r2SCAN meta-GGA predicts that RaS2SeSn (space group Pnma) has a r2SCAN electron-phonon coupling constant λ at a doping of 0.1 electrons per atom of 0.91, an Allen-Dynes logarithmic average frequency ω_ln for n-type doping of 0.1 carriers per atom, calculated with r2SCAN of 10.5 meV, an anisotropic T_c at a doping of 0.1 electrons per atom (r2SCAN) of 7.3 K and a r2SCAN-calculated critical temperature for superconductivity at an electron doping level of 0.1 per atom of 7.2 K.